Tb3Cu3Sb4 in I-43d, Cu on Tb's site
functional: HSE06 hybrid DFT
remark: further charges may be stable; 4f levels left out
transition level above valence band (0/-1): 0.01 eV
transition level below conduction band (0/-1): 0.56 eV
transition level above valence band (-1/-2): 0.05 eV
transition level below conduction band (-1/-2): 0.52 eV

α-Al2O3 in R-3c, Mg on Al's site next to interstitial H
functional: PBE0
transition level above valence band (+2/0): 0.79 eV
transition level above valence band (0/-2): 6.41 eV

BiIn2Se4 in No. 126, Sb_Se defect
functional: HSE06 hybrid DFT
remark: further charges may be stable
transition level above valence band (+3/+1): 0.39 eV
transition level below conduction band (+3/+1): 1.90 eV
transition level above valence band (+1/0): 0.50 eV
transition level below conduction band (+1/0): 1.80 eV
transition level above valence band (0/-1): 0.72 eV
transition level below conduction band (0/-1): 1.58 eV

Ba2MgAs2 in No. 36, H_i defect
functional: DD-RSH-CAM
transition level above valence band (+1/-1): 0.89 eV
transition level below conduction band (+1/-1): 0.71 eV

AgInSeS in No. 9, F_Se defect
functional: r2SCAN+rVV10 with HSE06 band edges
transition level above valence band (+1/0): 1.21 eV
transition level below conduction band (+1/0): 0.01 eV

Ruddlesden-Popper Ba2SnO4 in I4/mmm, interstitial O
functional: HSE06 hybrid DFT
transition level above valence band (+1/0): 0.80 eV
transition level below conduction band (+1/0): 3.57 eV
transition level above valence band (0/-2): 2.82 eV
transition level below conduction band (0/-2): 1.56 eV

Ga27As26N in No. 1, O_As defect, site 1a at 0.87 0.5 0.22
functional: r2SCAN with HSE06 band edges
remark: further charges may be stable
transition level above valence band (+1/-1): 0.80 eV
transition level below conduction band (+1/-1): 0.27 eV

CNAS (Ca3Al3NbSi2O14), V_Al defect
functional: HSE06 hybrid DFT
transition level above valence band (+3/+1): 1.11 eV
transition level below conduction band (+3/+1): 4.49 eV
transition level above valence band (+1/-1): 2.09 eV
transition level below conduction band (+1/-1): 3.50 eV
transition level above valence band (-1/-3): 2.12 eV
transition level below conduction band (-1/-3): 3.47 eV

beta-SrAl2O4 in No. 173, F_O defect, site 6c at 0.09 0.37 0.51
functional: HSE06 hybrid DFT
transition level above valence band (+1/-1): 4.98 eV
transition level below conduction band (+1/-1): 0.85 eV

CaIrO3-type MgGeO3, Ge_i defect
functional: DD-RSH-CAM
remark: further charges may be stable
transition level above valence band (+4/+2): 3.50 eV
transition level below conduction band (+4/+2): 2.74 eV
transition level above valence band (+2/0): 5.03 eV
transition level below conduction band (+2/0): 1.21 eV

Lu(SeO3)F in P21/m, interstitial H
functional: DD-RSH-CAM
transition level above valence band (+1/0): 4.17 eV
transition level below conduction band (+1/0): 3.31 eV
transition level above valence band (0/-1): 4.56 eV
transition level below conduction band (0/-1): 2.93 eV

Sr6TiO8 in No. 225, Nb_Ti defect
functional: DD-RSH-CAM
remark: further charges may be stable
transition level above valence band (+1/0): 5.06 eV
transition level below conduction band (+1/0): 1.18 eV

ScVO2(SeO3)2 in P21/c, N on O's site, site 4e at 0.5 0.57 0.97
functional: HSE06 hybrid DFT
transition level above valence band (+2/+1): 0.47 eV
transition level below conduction band (+2/+1): 3.49 eV
transition level above valence band (+1/0): 0.87 eV
transition level below conduction band (+1/0): 3.08 eV
transition level above valence band (0/-1): 1.58 eV
transition level below conduction band (0/-1): 2.37 eV

rock-salt CdS in No. 225, H_i defect
functional: HSE06 hybrid DFT
transition level above valence band (+1/0): 1.24 eV
transition level below conduction band (+1/0): 0.00 eV

LaZn3As3 in Pnma, interstitial La
functional: r2SCAN with HSE06 band edges
remark: further charges may be stable
transition level above valence band (+3/+2): 0.39 eV
transition level below conduction band (+3/+2): 0.05 eV
transition level above valence band (+2/+1): 0.42 eV
transition level below conduction band (+2/+1): 0.02 eV
transition level above valence band (+1/0): 0.44 eV
transition level below conduction band (+1/0): 0.01 eV

Hf2ON2 in No. 1, N_i defect
functional: r2SCAN with HSE06 band edges
remark: further charges may be stable
transition level above valence band (+3/+2): 0.66 eV
transition level below conduction band (+3/+2): 2.50 eV
transition level above valence band (+2/+1): 0.85 eV
transition level below conduction band (+2/+1): 2.31 eV
transition level above valence band (+1/0): 1.42 eV
transition level below conduction band (+1/0): 1.74 eV